DFT results

[r²SCAN] Ti2Co3In (P4/mmm): average imaginary part of the interband relative permittivity (800–2500 nm) = 18
[r²SCAN] Rh2SrSe4 (P2/c, monoclinic): volume = 22.2 Å³ per atom
[r2SCAN shifted to the HSE06 gap] BaSr2TiO5 (Immm): n∞ = 2.01, high-frequency dielectric constant = 4.04, real refractive index (589 nm) = 2.06, long-wavelength Δn = 0.035, birefringence at a wavelength of 589 nm = 0.040, Abbe no. = 27
[HSE06] ScCuMg2Se4 (I-4, tetragonal), under 6 GPa: cell parameter a = 5.736 Å, lattice parameter c = 11.31 Å, density = 4.221 g/cm3, average distance from each atom to its closest neighbor = 2.433 Å, average of the 4 shortest interatomic distances from the Sc site = 2.516 Å